r²SCAN+U, by a search for non-collinear orders gives V2CuO4 in #15 a net moment μ_net with unconstrained spin directions of 3.00 μB per formula unit.